Computed values

[r2SCAN+rVV10] ScVTe₂O₈ in P2₁/c, No. 14: volume of the conventional unit cell = 653.3 Å³, number of atoms in the cell = 48
[DFT (LDA)] Zn₂InSn₂ in I4/mmm, No. 139: volume of the conventional unit cell = 220.9 Å³, number of atoms in the cell = 10, volume per atom = 22.09 Å³
[DFT (r2SCAN)] Rb₂KNaCu₂As₂ in Pm, No. 6: volume of the conventional unit cell = 227.0 Å³, number of formula units Z = 1
[DFT (r2SCAN)] B27 TiSi: volume of the conventional unit cell = 118.1 Å³, number of atoms in the cell = 8, volume per atom = 14.76 Å³
[hybrid DFT (HSE06)] rutile TaO₂ in P4₂/mnm, No. 136: volume of the conventional unit cell = 69.97 Å³, number of formula units Z = 2
[optB88-vdW] Pt₂SSe₃ in P1̄, No. 2 (remark: doubtful: it relaxed to a cell whose proportions differ from the given one's by over 8%): volume of the conventional unit cell (12 atoms) = 256.4 Å³
[DFT (r2SCAN)] ZnIn₂SnN₄ in Pmn2₁, No. 31: volume of the conventional unit cell = 232.5 Å³, number of formula units Z = 2, volume per atom = 14.53 Å³
[DFT (r2SCAN)] NaK₂I₃ in I4/mmm, No. 139: volume of the conventional unit cell (12 atoms) = 494.6 Å³
[DFT-PBEsol] CrFeAs₂ in P3̄m1, No. 164: volume of the conventional unit cell (Z = 1) = 57.56 Å³, volume per atom = 14.39 Å³
[r2SCAN+rVV10] CuInGeS₄ in I4̄, No. 82: volume of the conventional unit cell = 306.6 Å³, number of atoms in the cell = 14
[DFT-PBEsol] IrCuZnAl in I4̄m2, No. 119: volume of the conventional unit cell (Z = 2) = 104.5 Å³, volume per atom = 13.06 Å³
[DFT (r2SCAN)] Ag₂In₂GeS₆ in Cc, No. 9: volume of the conventional unit cell = 1039 Å³, number of atoms in the cell = 44, volume per atom = 23.61 Å³
[DFT (r2SCAN)] Sr₄NdMn₅O₁₅ in C2/m, No. 12: volume of the conventional unit cell = 552.0 Å³, number of formula units Z = 2
[GFN1-xTB (tight binding)] beta-tin Si: volume of the conventional unit cell (4 atoms) = 67.27 Å³
[DFT (LDA)] TiPt₂S₂Se₄ in P3m1, No. 156 (remark: doubtful: it relaxed to a cell whose proportions differ from the given one's by over 8%): volume of the conventional unit cell = 171.6 Å³, number of formula units Z = 1
[OFR2] vacancy-ordered double perovskite Cs₂TeCl₆: volume of the conventional unit cell (36 atoms) = 1102 Å³
[PET-OMat-S (machine-learned potential)] B2 RuAl in Pm-3m: volume of the conventional unit cell (Z = 1) = 27.14 Å³
[DFT (r2SCAN)] Mg₂Tl in I4₁/amd, No. 141: volume of the conventional unit cell (24 atoms) = 551.8 Å³
[SevenNet-l3i5+D3(BJ) (machine-learned potential)] Ga₄As₃Sb in Cm, No. 8: volume of the conventional unit cell = 775.6 Å³, number of formula units Z = 4
[DFT (r2SCAN)] V₁₂O₁₉ in P2, No. 3: volume of the conventional unit cell = 336.3 Å³, number of formula units Z = 1, volume per atom = 10.85 Å³
[MACE-MPA-0 (machine-learned potential)] Au2HgSiSSe3 in Cm: volume of the conventional unit cell (16 atoms) = 422.6 Å³, volume per atom = 26.41 Å³
[DFT (r2SCAN)] KTi₁₈Ga₆C₉O₆ in P3̄1m, No. 162: volume of the conventional unit cell (40 atoms) = 535.6 Å³
[optB88-vdW] PtS₂ in P3̄m1, No. 164 (remark: doubtful: it relaxed to a cell whose proportions differ from the given one's by over 8%): volume of the conventional unit cell = 56.41 Å³, number of formula units Z = 1, volume per atom = 18.80 Å³
[DFT (r2SCAN)] Fe3C in P6322: volume of the conventional unit cell (Z = 2) = 81.36 Å³, volume per atom = 10.17 Å³
[MACE-MPA-0 (machine-learned potential)] RbScSiO₄ in P6₃, No. 173: volume of the conventional unit cell = 254.5 Å³, number of atoms in the cell = 14, volume per atom = 18.18 Å³
[PBE+D3] CaMgGe in F4̄3m, No. 216: volume of the conventional unit cell (Z = 4) = 306.2 Å³
[DFT-PBEsol] Hg₃Te₂S in P3̄m1, No. 164: volume of the conventional unit cell = 149.1 Å³, number of atoms in the cell = 6, volume per atom = 24.86 Å³
[SevenNet-l3i5 (machine-learned potential)] In4SiC4 in P63mc: volume of the conventional unit cell (Z = 2) = 281.2 Å³, volume per atom = 15.62 Å³
[r2SCAN+rVV10] Ca3Cu2Al2As4 in R-3m: volume of the conventional unit cell (hexagonal axes) = 703.2 Å³, number of atoms in the cell = 33
[DFT (r2SCAN)] HfTi₂ in P6/mmm, No. 191: volume of the conventional unit cell = 56.64 Å³, number of formula units Z = 1
[r2SCAN+rVV10] La₂WO₄(TeO₃)₂ in C2/c, No. 15: volume of the conventional unit cell (60 atoms) = 870.0 Å³
[DFT-PBEsol] InGa3AlAs5 in R3m: volume of the conventional unit cell (hexagonal axes) = 713.3 Å³, number of atoms in the cell = 30